With r²SCAN+rVV10, we obtain for CuGaGe$_{2}$P$_{4}$ [P$\bar{4}$2c, no. 112] (ISPIN = 1) a crystal density of 4.35 g/cc and an atomization energy per atom of 3.92 eV atom⁻¹.